DFT results

r2SCAN+rVV10 gives cesium lead iodide (CsPb2I5) [Cmmm, No. 65] a cell volume of 744.3 Å³ and a number of atoms in the cell of 16. r2SCAN meta-GGA predicts that intermetallic BaSr2Al2Sn2 [Immm, No. 71] has a cell volume (14 atoms) of 465.4 Å³. GGA-PBEsol predicts that HfZrGe2O8 [I-4, No. 82] has a cell volume of 247.2 Å³ and a number of formula units Z of 2. GGA-PBEsol gives strontium silver phosphide (SrAg2P4) [I4/mmm, No. 139] a cell volume of 297.0 Å³ and a number of atoms in the cell of 14.